First-principles data

At the r²SCAN level, Au8Ba2Bi3P in #6 shows an electronic density of states near the Fermi level (within about 0.4 eV) of 0.266 states/eV per atom. At the LDA level, MoW5Ir4Ni2 in #8 shows an electronic density of states near the Fermi level (within about 0.4 eV) of 0.761 states/eV per atom. According to optPBE-vdW, W substituting for Zr in ZrNi2Si2 in I4/mmm (1 in 5) has an electronic density of states near the Fermi level (within about 0.4 eV) of 0.569 states/eV per atom. According to optB88-vdW, Ba2AuSn3 in Fmmm has an electronic density of states near the Fermi level (within about 0.4 eV) of 0.410 states/eV per atom. At the SG4 level, HfW4O12 in I4/mmm shows an electronic density of states near the Fermi level (within about 0.4 eV) of 0.286 states/eV per atom. At the SG4 level, Ta3Mo5 in #160 shows an electronic density of states near the Fermi level (within about 0.4 eV) of 0.573 states/eV per atom. At the LDA (VWN) level, neutral interstitial Nb in Nb10Si6C in #162 (34-site supercell) shows an electronic density of states near the Fermi level (within about 0.4 eV) of 0.496 states/eV per atom. At the SCAN+rVV10 level, Hf2SnPtSe8 in #10 shows an electronic density of states near the Fermi level (within about 0.4 eV) of 0.223 states/eV per atom.